Simulation summary

crystal, space group, theory, remark, result
hematite (Fe2O3), -, r2SCANh, in its own antiferromagnetic order, magnetic moment per formula unit 0.00 μB
BaPd3As2, P6/mmm, r2SCAN meta-GGA, -, magnetic moment per formula unit 0.00 μB
Cs2ZrAsF3, P3m1, r2SCAN meta-GGA, -, magnetic moment per formula unit 0.00 μB
FeVSbO6, P4_2nm, r2SCAN meta-GGA, other calculations of this phase find no net moment, net magnetic moment 4.00 μB/formula unit
BiFeO3, Pna2_1, r2SCAN+U, -, magnetic moment 0.00 μB per formula unit
Cs3CoSe3, P-1, r2SCAN+rVV10, -, magnetic moment per formula unit 0.00 μB
Rb2NpF8, I4/mmm, r2SCAN+U, -, magnetic moment 1.00 μB per formula unit
CsBiO2, C2/c, r2SCAN+rVV10, -, total spin moment per formula unit 0.00 μB